Simulation summary

- B3 BeS: mBJ electron effective mass m* 0.40 m₀
- O3PbZn2 [Immm]: TASK electron effective mass m* 0.83 m₀